r2SCAN+rVV10 with HSE06 band edges gives P-62m CaAgAs(10-10) on R-3c Al2O3(0001) a valence-band offset (CaAgAs minus Al2O3) of 5.22 eV.
DFT-r2SCAN gives B3N2P (space group I-4m2, #119) (at 9 GPa) a lowest q = 0 optical phonon frequency ν_opt (minus sign if imaginary) of 369.8 cm^-1.
DFT-r2SCAN gives CaTcIrSi2 (space group I-4m2) an orbital-resolved DOS at EF for Ca 3d (eV⁻¹ per Ca atom) of 0.15, an orbital-resolved DOS at EF for Tc 4d (eV⁻¹ per Tc atom) of 0.67, an orbital-resolved DOS at EF for Ir 5d (eV⁻¹ per Ir atom) of 0.26 and an orbital-resolved DOS at EF for Si 3p (eV⁻¹ per Si atom) of 0.14.
r2SCAN and r2SCAN+rVV10 predicts that ordered Hf0.5Zr0.5Se0.5S2.5 (space group Pm, #6) (remark: signs depend on the cell's orientation) has an optical-phonon contribution to the Pockels tensor element r11 of 1.51 pm/V, an optical-phonon contribution to the Pockels tensor element r33 of 0.63 pm/V, an optical-phonon contribution to the Pockels tensor element r21 of 0.34 pm/V, an optical-phonon contribution to the Pockels tensor element r62 of 0.32 pm/V, an optical-phonon contribution to the Pockels tensor element r51 of 0.06 pm/V and an optical-phonon contribution to the Pockels tensor element r13 of -0.25 pm/V.
MACE-MPA-0 (machine-learned potential) gives Ga2AuPdCa (space group I-4m2, #119) (at 2.5 GPa) a volume of 19.7 Å³ per atom.
DFT-r2SCAN gives GeIrO4 (space group P-421m, #113) a volume of 10.0 Å³ per atom.
DFT-r2SCAN gives Al4ScY (space group F-43m, #216) an avg. Bader charge (Y) of 1.38 e, an avg. Bader charge (Sc) of 1.35 e and an avg. Bader charge (Al) of -0.68 e.
DFT-HSE06 predicts that AuLuSSe (space group R-3m, #166) (on the lattice of LuAgSSe) has a calculated E_gap of 1.64 eV.
DFT-r2SCAN predicts that CuSc (space group Pnma, #62) has an orbital-resolved DOS at EF for Sc 3d (eV⁻¹ per Sc atom) of 0.95 and an orbital-resolved DOS at EF for Cu 3d (eV⁻¹ per Cu atom) of 0.075.
DFT-r2SCAN gives BiInO4 (space group P2/c, #13) a lowest q = 0 optical phonon frequency ν_opt (minus sign if imaginary) of 105.5 cm^-1.
DFT-r2SCAN predicts that La5Ir2Cu (space group I4/mcm) has a DOS at the Fermi level of 1.13 per eV per atom.
r2SCANh gives Mn5Mg6Li27N22 (space group P1, #1) a ferromagnetic stabilization energy relative to the lowest competing magnetic order of 1 meV per magnetic atom.
HSE06 + spin-orbit coupling predicts that GaAs0.9375Sb0.0625/Zn0.25Cd0.75S0.8125Se0.1875 on Ge(110) (remark: this method failed a lab check: barrier for electrons) has a conduction-band offset (Zn0.25Cd0.75S0.8125Se0.1875 minus GaAs0.9375Sb0.0625) of -0.404 eV.
DFT-r2SCAN gives SnZrMg2O6 (space group R3, #146) (remark: signs depend on the cell's orientation) an optical-phonon contribution to the Pockels tensor element r33 of 2.57 pm/V, an optical-phonon contribution to the Pockels tensor element r13 of -1.85 pm/V, an optical-phonon contribution to the Pockels tensor element r22 of -0.66 pm/V, an optical-phonon contribution to the Pockels tensor element r11 of 0.35 pm/V, an optical-phonon contribution to the Pockels tensor element r41 of 0.38 pm/V and an optical-phonon contribution to the Pockels tensor element r51 of 0.39 pm/V.
r2SCAN+rVV10 with HSE06 band edges predicts that the hexagonal zinc oxide (10-10)/monoclinic zinc metasilicate (110) heterojunction has a valence-band offset (ZnO minus ZnSiO3) of 1.40 eV and a conduction-band offset (ZnO minus ZnSiO3) of -1.63 eV.
DFT-r2SCAN predicts that Al3Nb3Ti2 (space group Pmmm, #47) has an EFG Vzz (Ti) of 2.55 ×10²¹ V/m², a Ti quadrupolar asymmetry parameter ηQ of 0.76, a magnitude of the Ti quadrupole coupling constant of 15.2 MHz and a highest pure quadrupole resonance frequency of titanium of 3.06 MHz.
r2SCAN+rVV10 with HSE06 band edges gives an aluminum-on-germanium substitution in CdCu2GeTe4 (space group I-42m, #121) (in the growth that favours it most) a ΔEf(q = 0) with the Fermi energy at the VBM of 0.48 eV and a ΔEf(q = -1) with the Fermi energy at the VBM of 0.51 eV.
DFT-r2SCAN predicts that ordered Hf0.5Zr0.5TiVRu (space group P-4m2, #115) (remark: not the ground state; doubtful; without LO-TO splitting) has a highest-frequency Γ mode without LO–TO splitting of 263 cm^-1.
HSE06 + spin-orbit coupling predicts that n-type conduction in WLu6O12 (space group R-3, #148) (remark: The electrons are so heavy that they may hop rather than move in bands, which the calculation assumes) has a (S²σ/τ)_max at T = 300 K of 5.3 ×10¹⁰ W/(m K² s), a (S²σ/τ)_max at T = 600 K of 3.7 ×10¹⁰ W/(m K² s) and a (S²σ/τ)_max at T = 900 K of 3.0 ×10¹⁰ W/(m K² s).
DFT-r2SCAN predicts that AuPtCa2 (space group P21/m, #11) has an imaginary part of the interband dielectric function at 0.5 eV of 10, an imaginary part of the interband dielectric function at 0.75 eV of 7.8, an imaginary part of the interband dielectric function at 1 eV of 12, an imaginary part of the interband dielectric function at 1.25 eV of 8.2, an imaginary part of the interband dielectric function at 1.5 eV of 9.9 and an imaginary part of the interband dielectric function at 2 eV of 15.
DFT-HSE06 gives Hf on Y's site in Y2Se3 (space group Fddd) (site 16g at 0.12 0.12 0.04) a (0/+) CTL above the VBM of 2.05 eV and a (0/+) CTL below the CBM of 0.03 eV.
DFT-HSE06 predicts that the (001) surface plane of Ba2GeTe2Se2 (space group P21/m, #11) (outermost layer Ba, subsurface Te, from the bulk band edges) has an E_vac − E_CBM of 2.45 eV.
HSE06 with spin-orbit coupling where it matters, averaged at 300 K, over all directions predicts that In3PS3 (space group Pmn21, #31) has a HSE06 mean hole effective mass mh* of 1.35 m0.
r2SCAN + spin-orbit coupling predicts that ordered Sn0.25Ge0.75S (space group Pm, #6) (remark: The undoped crystal's own electrons and holes change the coefficient by 10 μV/K or more up to 10¹⁸ per cm³ at 900 K, and the second set's often at heavier doping and lower temperature too. Those values hang on the gap, and on giving electrons and holes the same relaxation time. r2SCAN usually makes a gap too narrow. HSE06 gives these bands a gap of 1.45 eV) has an intrinsic carrier conc. (T = 600 K) of 1.1e+15 cm⁻³ and an intrinsic carrier conc. (T = 900 K) of 1.1e+17 cm⁻³.
DFT-PBEsol gives GaAl2CuLa (space group I4mm, #107) a bulk modulus B of 90 GPa.
r2SCAN+rVV10 predicts that Np3NaRb3S8 (space group R-3m, #166) has a Np spin moment magnitude (with SOC) of 2.76 μB.
DFT-r2SCAN predicts that InZn2AuSr (space group I4mm, #107) has a wavelength of the reflectance dip of 700 nm and a reflectivity at the dip of 66 %.
r2SCAN+rVV10 with HSE06 band edges predicts that the cubic silicon(110)/monoclinic zinc pyrovanadate (021) heterojunction has a valence-band offset (Si minus Zn2V2O7) of 2.45 eV and a conduction-band offset (Si minus Zn2V2O7) of 0.11 eV.
r2SCAN+rVV10 predicts that Ta4MnS10 (space group R3m, #160) has a volume of 19.2 Å³ per atom.
r2SCAN+rVV10 with HSE06 band edges gives I4/mcm W5Si3(110) on F-43m GaSb(110) (remark: this method failed a lab check: a barrier's change between two metals on one substrate) an electron barrier height of 0.37 eV and a hole barrier height of 0.24 eV.
WC gives KScBi2O6 (space group R3) a hole effective mass (harmonic mean over directions) of 1.079 m0.
DFT-r2SCAN gives AlAu6Zr (space group C2/m, #12) a DOS at the Fermi level of 0.25 per eV per atom.